Simulation summary

At the r2SCAN level, the (11-21) facet of ScFe3B2 [P6/mmm] shows a surface formation energy of 2.40 J m-2.